Calculated properties

CaHAsO4·2H2O [Cc] / r²SCAN+rVV10 / hole density-of-states effective mass: 14 m_0 / effective DOS N_v (T = 300 K): 1.4e+21 cm⁻³ / energy separation between the two highest valence bands: 0.01 eV
monoclinic ZrTeS4 [C2/m] / r²SCAN+rVV10 / hole density-of-states effective mass: 0.36 m_0 / effective DOS N_v (T = 300 K): 5.5e+18 cm⁻³ / energy separation between the two highest valence bands: 0.99 eV
monoclinic SnAgBr3 [P2_1/m] / r²SCAN+rVV10 / hole density-of-states effective mass: 4.1 m_0 / effective DOS N_v (T = 300 K): 2.1e+20 cm⁻³ / energy separation between the two highest valence bands: 0.00 eV
AgSbCl6 [C2/m] / r²SCAN+rVV10 / hole density-of-states effective mass: 3.0 m_0 / effective DOS N_v (T = 300 K): 1.3e+20 cm⁻³ / energy separation between the two highest valence bands: 0.85 eV
KBr·H2O [Pmma] / r²SCAN+rVV10 / hole density-of-states effective mass: 4.4 m_0 / effective DOS N_v (T = 300 K): 2.3e+20 cm⁻³ / energy separation between the two highest valence bands: 0.03 eV
orthorhombic HgC10N2H8Br2 [Cmmm] / r²SCAN+rVV10 / hole density-of-states effective mass: 3.2 m_0 / effective DOS N_v (T = 300 K): 1.4e+20 cm⁻³ / energy separation between the two highest valence bands: 0.06 eV
monoclinic UOI [C2/m] / r²SCAN+rVV10 / hole density-of-states effective mass: 12 m_0 / effective DOS N_v (T = 300 K): 1e+21 cm⁻³ / separation of the two highest valence bands in the VBM spin channel: 0.00 eV
monoclinic PdNaCl4 [P2_1/c] / r²SCAN+rVV10 / hole density-of-states effective mass: 12 m_0 / effective DOS N_v (T = 300 K): 1.1e+21 cm⁻³ / separation of the two highest valence bands in the VBM spin channel: 0.00 eV
monoclinic MnGeS3 [P2_1/c] / r²SCAN+rVV10 / hole density-of-states effective mass: 3.2 m_0 / effective DOS N_v (T = 300 K): 1.4e+20 cm⁻³ / separation of the two highest valence bands in the VBM spin channel: 0.00 eV
triclinic TcTlCl4 [P-1] / r²SCAN+rVV10 / hole density-of-states effective mass: 4.0 m_0 / effective DOS N_v (T = 300 K): 2e+20 cm⁻³ / separation of the two highest valence bands in the VBM spin channel: 0.05 eV
orthorhombic OsOF3 [Cmcm] / r²SCAN+rVV10 / hole density-of-states effective mass: 4.5 m_0 / effective DOS N_v (T = 300 K): 2.4e+20 cm⁻³ / separation of the two highest valence bands in the VBM spin channel: 0.00 eV
orthorhombic CuSbTe2 (copper antimony ditelluride) [Pnma] / r²SCAN+rVV10 / hole density-of-states effective mass: 1.8 m_0 / effective DOS N_v (T = 300 K): 6.2e+19 cm⁻³ / energy separation between the two highest valence bands: 0.00 eV
monoclinic C7H6N4NiS2 [P2_1/c] / r²SCAN+rVV10 / hole density-of-states effective mass: 5.4 m_0 / effective DOS N_v (T = 300 K): 3.1e+20 cm⁻³ / separation of the two highest valence bands in the VBM spin channel: 0.04 eV
monoclinic C8H6FKO3 [P2_1/c] / r²SCAN+rVV10 / hole density-of-states effective mass: 7.1 m_0 / effective DOS N_v (T = 300 K): 4.8e+20 cm⁻³ / energy separation between the two highest valence bands: 0.00 eV
triclinic InI2Br [P-1] / r²SCAN+rVV10 / hole density-of-states effective mass: 7.7 m_0 / effective DOS N_v (T = 300 K): 5.4e+20 cm⁻³ / energy separation between the two highest valence bands: 0.01 eV
orthorhombic Ni2Tl3F7 [Cmmm] / r²SCAN+U+rVV10 / hole density-of-states effective mass: 1.7 m_0 / effective DOS N_v (T = 300 K): 5.4e+19 cm⁻³ / separation of the two highest valence bands in the VBM spin channel: 0.18 eV